TiIn7 [Fm-3m]; DFT (PBEsol); unit cell volume: 735.4 Å³; number of formula units Z: 4
Ca2LaHf6N9 [P-31m]; r2SCAN meta-GGA; unit cell volume: 230.4 Å³; number of formula units Z: 1
Ta2MoS2Se4 [P3m1]; r2SCAN+D3(BJ); unit cell volume: 191.4 Å³; number of formula units Z: 1
Ba3Y2O6 [R-3c]; r2SCAN meta-GGA; unit cell volume (hexagonal axes): 1180 Å³; number of atoms in the cell: 66
Na5Sn2 [R-3m]; r2SCAN meta-GGA; unit cell volume (hexagonal axes, 21 atoms): 564.1 Å³
BaCoSeSO8 [Cm]; PET-OMat-S (machine-learned potential); unit cell volume: 367.1 Å³; number of atoms in the cell: 24
SnZnO2 [R3m]; MACE-MPA-0 (machine-learned potential); unit cell volume (hexagonal axes): 186.8 Å³; number of atoms in the cell: 12
YNiNbO5 [Pc]; r2SCAN+U; unit cell volume (64 atoms): 750.1 Å³
Y2SiTe [R-3m]; r2SCAN+rVV10; unit cell volume (hexagonal axes): 327.1 Å³; number of formula units Z: 3
Ca5Pb3 [P63/mcm]; r2SCAN meta-GGA; unit cell volume: 530.7 Å³; number of formula units Z: 2
HfRhCuSi2 [I-4m2]; revTPSS; unit cell volume (10 atoms): 143.1 Å³
MgHg3S2Se2 [R-3m]; r2SCAN meta-GGA; unit cell volume (hexagonal axes, 24 atoms): 518.0 Å³; volume per atom: 21.58 Å³
Li2Pb2O3 [P21/c]; r2SCAN+rVV10; unit cell volume (Z = 2): 236.7 Å³
AgCuAsO4 [I-4]; DFT (PBEsol); unit cell volume: 185.1 Å³; number of formula units Z: 2
pyrite-type GeN2; r2SCAN meta-GGA; unit cell volume: 102.7 Å³; number of atoms in the cell: 12
rock-salt CaTe; r2SCAN+rVV10, at 300 K with vibrations; unit cell volume: 259.4 Å³; number of atoms in the cell: 8
NaSi [C2/c]; r2SCAN+rVV10; unit cell volume (32 atoms): 743.7 Å³; volume per atom: 23.24 Å³
Ti3Zn2Ga [P4/mmm]; SCAN+rVV10; unit cell volume (6 atoms): 90.07 Å³
BaAc2AgO5 [P4/mbm]; r2SCAN meta-GGA; unit cell volume: 312.8 Å³; number of formula units Z: 2; volume per atom: 17.38 Å³
HgSnZn2Te4 [C2/m]; DFT (PBEsol); unit cell volume: 407.9 Å³; number of formula units Z: 2
ZrNbTa2Ge2 [P4mm]; PET-OMAD-S (machine-learned potential); unit cell volume: 105.3 Å³; number of atoms in the cell: 6
FeSi15H14 [P1]; r2SCAN meta-GGA; unit cell volume: 400.5 Å³; number of atoms in the cell: 30
Cd5S4Se [R3m]; PET-MAD-S 1.6 (machine-learned potential); unit cell volume (hexagonal axes, 30 atoms): 780.7 Å³
Cd2InGa3S8 [C2]; PET-MAD-S 1.6 (machine-learned potential); unit cell volume: 667.8 Å³; number of formula units Z: 2
CoZnAsBr [R3m]; DFT-LDA; unit cell volume (hexagonal axes): 230.3 Å³; number of atoms in the cell: 12
NaAg3O2 [Ibam]; HSE06 hybrid DFT; unit cell volume (Z = 4): 391.0 Å³
SnPTe3 [R-3]; rev-vdW-DF2; unit cell volume (hexagonal axes, Z = 6): 936.9 Å³; volume per atom: 31.23 Å³
Li2CuTiO4 [C2/m]; r2SCAN+U; unit cell volume: 156.2 Å³; number of atoms in the cell: 16
KTl [P63/mmc]; r2SCAN meta-GGA; unit cell volume: 313.0 Å³; number of formula units Z: 4
PtGaSn [P4/nmm]; r2SCAN+rVV10; unit cell volume: 118.3 Å³; number of formula units Z: 2
LiNbOsSn [F-43m]; r2SCAN meta-GGA; unit cell volume (16 atoms): 253.7 Å³
Pd2Ni3 [Pm]; MACE-MPA-0 (machine-learned potential); unit cell volume (10 atoms): 128.4 Å³